DFT results

r²SCAN run on CaPtZn2Si [Imm2] finished: energy above hull (E_hull) = 89 meV atom⁻¹, E_coh = 3.67 eV per atom, DOS at E_F = 0.42 per eV per atom, unrenormalized Sommerfeld coefficient γ_0 = 4.90 mJ/(mol K²), ρ = 7.35 g cm⁻³, energy of formation including the spin-orbit interaction = -0.583 eV per atom
r2SCAN+U run on BiWO2 [R-3m] finished: energy above hull (E_hull) = 305 meV atom⁻¹, DOS at E_F = 0.13 per eV per atom, unrenormalized Sommerfeld coefficient γ_0 = 1.16 mJ/(mol K²), ρ = 10.72 g cm⁻³, total DOS at the Fermi energy calculated with SOC = 0.17 per eV per atom
r²SCAN run on YIr2B2C [I4/mmm] finished: energy above hull (E_hull) = 61 meV atom⁻¹, E_coh = 7.03 eV per atom, DOS at E_F = 0.31 per eV per atom, unrenormalized Sommerfeld coefficient γ_0 = 4.32 mJ/(mol K²), ρ = 11.22 g cm⁻³, energy of formation including the spin-orbit interaction = -0.631 eV per atom
r2SCAN+rVV10 run on Na2YPaTe4 [P2/m] finished: energy above hull (E_hull) = 23 meV atom⁻¹, E_coh = 4.24 eV per atom, DOS at E_F = 0.25 per eV per atom, unrenormalized Sommerfeld coefficient γ_0 = 4.72 mJ/(mol K²), ρ = 5.80 g cm⁻³, energy of formation including the spin-orbit interaction = -1.295 eV per atom
r²SCAN run on ordered Hf0.25Zr0.75Cu [Cm] finished: energy above hull (E_hull) = 30 meV atom⁻¹, E_coh = 5.02 eV per atom, DOS at E_F = 0.86 per eV per atom, unrenormalized Sommerfeld coefficient γ_0 = 4.06 mJ/(mol K²), ρ = 8.52 g cm⁻³, energy of formation including the spin-orbit interaction = -0.140 eV per atom
r²SCAN run on Sr2Pd6InGe [C2/m] finished: energy above hull (E_hull) = 79 meV atom⁻¹, E_coh = 4.05 eV per atom, DOS at E_F = 0.31 per eV per atom, unrenormalized Sommerfeld coefficient γ_0 = 7.4 mJ/(mol K²), ρ = 7.62 g cm⁻³
r²SCAN run on Ni12SiSb3 [P4/mmm] finished: energy above hull (E_hull) = 41 meV atom⁻¹, E_coh = 4.42 eV per atom, DOS at E_F = 0.77 per eV per atom, unrenormalized Sommerfeld coefficient γ_0 = 29.1 mJ/(mol K²), ρ = 9.47 g cm⁻³, energy of formation including the spin-orbit interaction = -0.161 eV per atom
r²SCAN run on Pr3Ir4Ge13 [Pm-3n] (remark: 4f levels left out) finished: energy above hull (E_hull) = 86 meV atom⁻¹, DOS at E_F = 0.38 per eV per atom, unrenormalized Sommerfeld coefficient γ_0 = 17.8 mJ/(mol K²), ρ = 9.36 g cm⁻³, energy of formation including the spin-orbit interaction = -0.489 eV per atom
r²SCAN run on Pd12PtZn3 [P4/mmm] finished: energy above hull (E_hull) = 31 meV atom⁻¹, E_coh = 3.96 eV per atom, DOS at E_F = 1.24 per eV per atom, unrenormalized Sommerfeld coefficient γ_0 = 46.9 mJ/(mol K²), ρ = 11.84 g cm⁻³, energy of formation including the spin-orbit interaction = -0.251 eV per atom
r²SCAN run on Mo2CrIr5 [Amm2] finished: energy above hull (E_hull) = 47 meV atom⁻¹, E_coh = 6.58 eV per atom, DOS at E_F = 0.63 per eV per atom, unrenormalized Sommerfeld coefficient γ_0 = 11.84 mJ/(mol K²), ρ = 17.55 g cm⁻³, energy of formation including the spin-orbit interaction = -0.286 eV per atom
r²SCAN run on Mg5Pd2Sn4 [Pbam] finished: energy above hull (E_hull) = 62 meV atom⁻¹, E_coh = 3.05 eV per atom, DOS at E_F = 0.29 per eV per atom, unrenormalized Sommerfeld coefficient γ_0 = 7.6 mJ/(mol K²), ρ = 5.94 g cm⁻³, energy of formation including the spin-orbit interaction = -0.342 eV per atom
r²SCAN run on Cu3Au-type ScIr3 finished: energy above hull (E_hull) = 6 meV atom⁻¹, E_coh = 7.01 eV per atom, DOS at E_F = 1.07 per eV per atom, unrenormalized Sommerfeld coefficient γ_0 = 10.12 mJ/(mol K²), ρ = 17.16 g cm⁻³, energy of formation including the spin-orbit interaction = -0.653 eV per atom